| Crystal | Symmetry | Method | Result |
|---|---|---|---|
| Bi2S3 | P31c | PBEsol | volume of the unit cell (Z = 4) 496.0 Å³ |
| Al3Pt | Pm-3m | mBEEF | volume of the unit cell (4 atoms) 58.62 Å³ |
| CaC2-II | C2/c | r2SCAN+rVV10 | volume of the unit cell 190.2 Å³; number of formula units Z 4; volume per atom 15.85 Å³ |
| Zr3HfBa6O14 | Amm2 | r²SCAN | volume of the unit cell 767.8 Å³; number of formula units Z 2 |
| ZrGaInBr6 | P-31c | r2SCAN+rVV10 | volume of the unit cell (18 atoms) 614.0 Å³; volume per atom 34.11 Å³ |
| Li3Pt3Ca2Sr4 | P1 | HSE06 | volume of the unit cell 378.8 Å³; number of formula units Z 1 |
| NiMn3Ta2 | P63/mmc | HSEsol | volume of the unit cell 148.6 Å³; number of atoms in the cell 12 |
| LuOF | P21/c | r2SCAN+rVV10 | volume of the unit cell 157.9 Å³; number of atoms in the cell 12 |
| GaB5N3Sb3 | C2 | PBE+D3(BJ) | volume of the unit cell 437.7 Å³; number of atoms in the cell 24; volume per atom 18.24 Å³ |
| TiHfN | Cmmm | PBEsol | volume of the unit cell (12 atoms) 162.5 Å³; volume per atom 13.54 Å³ |
| Pu3Cs2S6 | C2/m | r2SCAN+rVV10 | volume of the unit cell (22 atoms) 704.9 Å³ |
| Bi2Ca4Te3Br2 | P-3m1 | optB86b-vdW | volume of the unit cell (11 atoms) 368.9 Å³ |